Calculated properties

With DFT-r2SCAN, we obtain for Sc5Pb3 (space group P63/mcm) a net magnetization of 0.029 T and a spin polarization at E_F of 9 %.
Calculations on rhombohedral Cs2ScV3F12 (space group R-3m, no. 166) with r²SCAN+U yield a net magnetization of 0.31 T and a spin polarization at E_F of 100 %.
Calculations on Ag5MnTe6 (space group C2/m) with r²SCAN+rVV10 yield a net magnetization of 0.15 T and a spin polarization at E_F of 4 %.
With DFT-r2SCAN, we obtain for cubic CrSbSe (space group P2_13, no. 198) a net magnetization of 0.53 T.
With DFT-r2SCAN, we obtain for tetragonal VPd12Bi3 (space group P4/mmm, no. 123) a net magnetization of 0.11 T and a spin polarization at E_F of 23 %.
With DFT-r2SCAN, we obtain for orthorhombic La6MgFe2 (space group Immm, no. 71) a net magnetization of 0.017 T and a spin polarization at E_F of 0.0 %.
Calculations on monoclinic Rb3K(O2)3 (space group C2/c, no. 15) with DFT-r2SCAN yield a net magnetization of 0.12 T and a spin polarization at E_F of -100 %.
With r²SCAN+rVV10, we obtain for tetragonal Pb4PuTe5 (space group I4/mmm, no. 139) a net magnetization of 0.20 T and a spin polarization at E_F of 36 %.
Calculations on cubic ZrFe4In (space group F-43m, no. 216) with DFT-r2SCAN yield a net magnetization of 1.15 T and a spin polarization at E_F of -61 %.
Calculations on orthorhombic NaLi2MnO4 (space group Pmn2_1, no. 31) with r²SCAN+U yield a net magnetization of 0.26 T.
With DFT-r2SCAN, we obtain for tetragonal Ni3Pd5 (space group P4/mmm, no. 123) a net magnetization of 0.48 T.
With r²SCAN+U, we obtain for triclinic RbCoRuF6 (space group P-1, no. 2) a net magnetization of 0.083 T.
With r²SCAN+rVV10, we obtain for monoclinic GdInBr6 (space group C2, no. 5) a net magnetization of 0.31 T.
Calculations on AgZn2MnSe4 (space group I-42m) with DFT-r2SCAN yield a net magnetization of 0.24 T and a spin polarization at E_F of 100 %.
Calculations on cubic Ca6In2O (space group Fm-3m, no. 225) with DFT-r2SCAN yield a net magnetization of 0.083 T and a spin polarization at E_F of -53 %.